Calculated properties

We ran r²SCAN on Hf4N5 (I4/m) and found that its ε2 at 3 eV excluding the intraband (Drude) term is 7.7 and its ε2 at 5 eV excluding the intraband (Drude) term is 5.7.
When Rh2Ac2I (P-6m2) is calculated with r²SCAN+rVV10, the ε2 at 0.5 eV excluding the intraband (Drude) term is 1.4, the ε2 at 0.75 eV excluding the intraband (Drude) term is 6.3, the ε2 at 1 eV excluding the intraband (Drude) term is 11, the ε2 at 1.25 eV excluding the intraband (Drude) term is 26, the ε2 at 1.5 eV excluding the intraband (Drude) term is 26 and the ε2 at 2 eV excluding the intraband (Drude) term is 18.
When Rh6Y2BC (Fm-3m) is calculated with r²SCAN, the ε2 at 0.5 eV excluding the intraband (Drude) term is 7.8, the ε2 at 0.75 eV excluding the intraband (Drude) term is 4.1, the ε2 at 1 eV excluding the intraband (Drude) term is 7.5, the ε2 at 1.25 eV excluding the intraband (Drude) term is 20, the ε2 at 1.5 eV excluding the intraband (Drude) term is 35 and the ε2 at 2 eV excluding the intraband (Drude) term is 24.
We ran r²SCAN on SnGa3 (Cmcm) and found that its ε2 at 3 eV excluding the intraband (Drude) term is 7.9 and its ε2 at 5 eV excluding the intraband (Drude) term is 1.7.